Simulation summary

| Formula | Symmetry | Case | Functional | Remark | Surface energy [J/m2] |
|---|---|---|---|---|---|
| D8₈ Mn5Si3 | - | (10-11)-oriented surface, top layer half a layer of Mn, then MnSi, MnSi, MnSi, 2 Mn and MnSi | DFT-r2SCAN | - | 1.94 |
| Mo4Fe4GeSi3 | Pmn21 | (111) surface, no spin | DFT-PBEsol | - | 2.71 |
| Hg3CdSe4 | Pmn21 | (210) surface | r2SCAN+rVV10 | - | 0.30 |
| Ba3ThTe7 | Imm2 | (001)-oriented surface | r2SCAN+rVV10 | may be polar | 0.49 |
| K10MgSc8GeS20 | P2 | (010)-oriented surface | DFT-r2SCAN | - | 0.20 |
| Fe3B4 | Immm | (010)-oriented surface, d_slab = 5.9 Å | GAM | doubtful: it includes the strain energy of another functional's geometry | 3.33 |
| Pb2InTe2Br | P2_1/m | (101)-oriented surface | r2SCAN+rVV10 | - | 0.34 |
| Au3Hg | Pm-3m | (221) surface | DFT-PBEsol | - | 0.82 |
| MgBeBN | P6_3/mmc | (10-11)-oriented surface | DFT-r2SCAN | - | 1.74 |
| Fe8Co2Si | C2/m | (100)-oriented surface, d_slab = 13.7 Å | DFT-PBEsol | - | 3.15 |
| Zn3Sn2O7 | Cmc2_1 | (100)-oriented surface | DFT-r2SCAN | - | 1.17 |
| MgP2 | Pna2_1 | (201)-oriented surface | DFT-r2SCAN | - | 0.72 |
| Ag3ZrTe4 | P-43m | (311)-oriented surface | r2SCAN+rVV10 | - | 0.50 |
| W2N3 | Cm | (021)-oriented surface | DFT-r2SCAN | - | 2.52 |
| FeAlF6 | R-3 | (01-12)-oriented surface, top layer F, then 2 F | r2SCAN+U | - | 0.89 |
| AuZn4Ga | P4/mmm | (110)-oriented surface, d_slab = 9.7 Å | DFT-r2SCAN | - | 0.50 |
| ScFeCo2 | R-3m | (11-26) surface | DFT-r2SCAN | - | 2.20 |
| W2Mo3Si3 | Ibam | (130)-oriented surface | DFT-r2SCAN | - | 2.71 |
| Mg4Zn7O11 | Cc | (312)-oriented surface | DFT-r2SCAN | - | 1.25 |
| BiZrO4 | P-1 | (001)-oriented surface, top layer O, then BiO | DFT-r2SCAN | - | 0.86 |
| BiMg2O2(AsO4) | Cmcm | (110) surface | DFT-r2SCAN | - | 0.94 |
| In7Ga3 | P-1 | (01-1)-oriented surface, top layer half a layer of Ga, then In | DFT-r2SCAN | - | 0.48 |
| BaTeS3 | Pnma | (001)-oriented surface | r2SCAN+rVV10 | - | 0.41 |
| Ir8Co | I4/mmm | (110)-oriented surface, d_slab = 11.4 Å | DFT-PBEsol | - | 3.25 |